DFT results

Ta2Cu in #139, with the lattice vectors of Ta2Pt by GGA-PBEsol => density of states within about 0.2 eV of the Fermi level 0.780 states/eV per atom, mean Fermi velocity 4.593 10⁵ m/s
Ga3B2P3Sb2 in #160, biaxially strained by +1% in the (0001) plane, cell otherwise fixed by HSE => density of states within about 0.2 eV of the Fermi level 0.060 states/eV per atom, energy relative to the unstrained cell 2.487 meV/atom, mean in-plane stress, positive in tension 1.967 GPa
CoNi4 in #166, ε_[0001] = +2.4%, uniaxial by GGA-PBEsol => density of states within about 0.2 eV of the Fermi level 1.351 states/eV per atom, spin polarisation near the Fermi level -75.24 %, largest spin moment on one atom 1.679 μB, energy relative to the unstrained cell 6.715 meV/atom, uniaxial stress, positive in tension 8.710 GPa
TiAu in #221, with the lattice vectors of WAu by LDA (remark: doubtful) => density of states within about 0.2 eV of the Fermi level 1.742 states/eV per atom